First-principles data

- palladium disulfide (C2/m), holes: r²SCAN+SOC (remark: The undoped crystal's own electrons and holes change the coefficient by 10 μV/K or more up to 10¹⁹ per cm³ at 300 K, up to 10²⁰ at 600 K and up to 10²⁰ at 900 K, and the second set's often at heavier doping and lower temperature too. Those values, of which some even have their sign reversed, hang on the gap, and on giving electrons and holes the same relaxation time. r2SCAN usually makes a gap too narrow. HSE06 gives these bands a gap of 0.84 eV) absolute Seebeck coefficient S(T = 300 K) at doping level N = 1e+18 cm⁻³ 40 μV/K, absolute Seebeck coefficient S(T = 300 K) at doping level N = 1e+19 cm⁻³ 331 μV/K, absolute Seebeck coefficient S(T = 300 K) at doping level N = 1e+20 cm⁻³ 177 μV/K, absolute Seebeck coefficient S(T = 300 K) at doping level N = 1e+21 cm⁻³ 45 μV/K
- Ba2Si3O8 (P21/c), electrons: HSE06+SOC absolute Seebeck coefficient S(T = 300 K) at doping level N = 1e+18 cm⁻³ -396 μV/K, absolute Seebeck coefficient S(T = 300 K) at doping level N = 1e+19 cm⁻³ -205 μV/K, absolute Seebeck coefficient S(T = 300 K) at doping level N = 1e+20 cm⁻³ -68 μV/K
- K3LuV2O8 (P-3m1), electrons: HSE06+SOC absolute Seebeck coefficient S(T = 300 K) at doping level N = 1e+18 cm⁻³ -597 μV/K, absolute Seebeck coefficient S(T = 300 K) at doping level N = 1e+19 cm⁻³ -400 μV/K, absolute Seebeck coefficient S(T = 300 K) at doping level N = 1e+20 cm⁻³ -218 μV/K, absolute Seebeck coefficient S(T = 300 K) at doping level N = 1e+21 cm⁻³ -82 μV/K
- tricalcium diborate (R-3c), electrons: HSE06+SOC absolute Seebeck coefficient S(T = 300 K) at doping level N = 1e+18 cm⁻³ -410 μV/K, absolute Seebeck coefficient S(T = 300 K) at doping level N = 1e+19 cm⁻³ -219 μV/K, absolute Seebeck coefficient S(T = 300 K) at doping level N = 1e+20 cm⁻³ -72 μV/K
- CdHgS2 (Pna2_1), electrons: r²SCAN+SOC (remark: The undoped crystal's own electrons and holes change the coefficient by 10 μV/K or more up to 10¹⁸ per cm³ at 900 K, and the second set's often at heavier doping and lower temperature too. Those values hang on the gap, and on giving electrons and holes the same relaxation time. r2SCAN usually makes a gap too narrow. HSE06 gives these bands a gap of 1.33 eV) absolute Seebeck coefficient S(T = 300 K) at doping level N = 1e+18 cm⁻³ -201 μV/K, absolute Seebeck coefficient S(T = 300 K) at doping level N = 1e+19 cm⁻³ -67 μV/K
- Zn3Al2Se6 (R3), electrons: HSE06+SOC absolute Seebeck coefficient S(T = 300 K) at doping level N = 1e+18 cm⁻³ -272 μV/K, absolute Seebeck coefficient S(T = 300 K) at doping level N = 1e+19 cm⁻³ -105 μV/K, absolute Seebeck coefficient S(T = 300 K) at doping level N = 1e+20 cm⁻³ -27 μV/K
- potassium tetrafluoroaurate (I4/mcm), electrons: r²SCAN+SOC absolute Seebeck coefficient S(T = 300 K) at doping level N = 1e+18 cm⁻³ -735 μV/K, absolute Seebeck coefficient S(T = 300 K) at doping level N = 1e+19 cm⁻³ -537 μV/K, absolute Seebeck coefficient S(T = 300 K) at doping level N = 1e+20 cm⁻³ -340 μV/K, absolute Seebeck coefficient S(T = 300 K) at doping level N = 1e+21 cm⁻³ -154 μV/K
- C6H6KNaO7 (P-1), electrons: HSE06+SOC (remark: The electrons are so heavy that they may hop rather than move in bands, which the calculation assumes) absolute Seebeck coefficient S(T = 300 K) at doping level N = 1e+18 cm⁻³ -707 μV/K, absolute Seebeck coefficient S(T = 300 K) at doping level N = 1e+19 cm⁻³ -508 μV/K, absolute Seebeck coefficient S(T = 300 K) at doping level N = 1e+20 cm⁻³ -310 μV/K, absolute Seebeck coefficient S(T = 300 K) at doping level N = 1e+21 cm⁻³ -114 μV/K
- NaKSO4 (P3m1), electrons: HSE06+SOC absolute Seebeck coefficient S(T = 300 K) at doping level N = 1e+18 cm⁻³ -417 μV/K, absolute Seebeck coefficient S(T = 300 K) at doping level N = 1e+19 cm⁻³ -225 μV/K, absolute Seebeck coefficient S(T = 300 K) at doping level N = 1e+20 cm⁻³ -75 μV/K
- ZnCa2SbN (P4/mmm), electrons: HSE06+SOC absolute Seebeck coefficient S(T = 300 K) at doping level N = 1e+18 cm⁻³ 15 μV/K, absolute Seebeck coefficient S(T = 300 K) at doping level N = 1e+19 cm⁻³ 15 μV/K, absolute Seebeck coefficient S(T = 300 K) at doping level N = 1e+20 cm⁻³ 15 μV/K, absolute Seebeck coefficient S(T = 300 K) at doping level N = 1e+21 cm⁻³ -22 μV/K
- In2TeSe (P-6m2), electrons: r²SCAN+SOC (remark: The undoped crystal's own electrons and holes change the coefficient by 10 μV/K or more up to 10¹⁸ per cm³ at 600 K and up to 10¹⁹ at 900 K, and the second set's often at heavier doping and lower temperature too. Those values hang on the gap, and on giving electrons and holes the same relaxation time. r2SCAN usually makes a gap too narrow. HSE06 gives these bands a gap of 0.59 eV) absolute Seebeck coefficient S(T = 300 K) at doping level N = 1e+18 cm⁻³ -204 μV/K, absolute Seebeck coefficient S(T = 300 K) at doping level N = 1e+19 cm⁻³ -71 μV/K, absolute Seebeck coefficient S(T = 300 K) at doping level N = 1e+20 cm⁻³ -22 μV/K
- YSbF8 (P21/m), holes: HSE06+SOC (remark: The holes are so heavy that they may hop rather than move in bands, which the calculation assumes) absolute Seebeck coefficient S(T = 300 K) at doping level N = 1e+18 cm⁻³ 792 μV/K, absolute Seebeck coefficient S(T = 300 K) at doping level N = 1e+19 cm⁻³ 593 μV/K, absolute Seebeck coefficient S(T = 300 K) at doping level N = 1e+20 cm⁻³ 395 μV/K, absolute Seebeck coefficient S(T = 300 K) at doping level N = 1e+21 cm⁻³ 198 μV/K